DFT results

[r2SCAN meta-GGA] B₃N₂As (Imm2, No. 44): cell volume V (Z = 2) = 98.85 Å³
[r2SCAN meta-GGA] Ni-Cu-Ga compound NiCu₁₂Ga₃ (Im3̄m, No. 229): cell volume V = 380.2 Å³, number of formula units Z = 2, volume per atom = 11.88 Å³